Crystal; Symmetry; Method; Result
PbBe₇S₅Se₃; P3m1; DFT (r2SCAN); "unit-cell volume 275.8 Å³; number of atoms in the cell 16; volume per atom 17.24 Å³"
Pb₂Hg₃Se₅; I4̄m2; DFT (PBEsol); "unit cell volume 649.3 Å³; number of atoms in the cell 20; volume per atom 32.46 Å³"
Ba₅YC₆; C2/m; DFT (PBEsol); conventional cell volume (24 atoms) 532.7 Å³
AuCuSnBi; P3m1; DFT (PBEsol); unit cell volume (Z = 1) 86.96 Å³
ZrMo2IrSi4; Pm; DFT (PBEsol); "unit cell volume 117.3 Å³; number of formula units Z 1"
SrAgPdSi₂; I4̄m2; DFT (r2SCAN); "volume of the conventional unit cell 192.1 Å³; number of formula units Z 2"
B2 CaCd; -; SevenNet-l3i5 (machine-learned potential); "unit cell volume 57.60 Å³; number of formula units Z 1"
Ta₂Rh; I4/mcm; DFT (r2SCAN); "unit cell volume 204.4 Å³; number of formula units Z 4"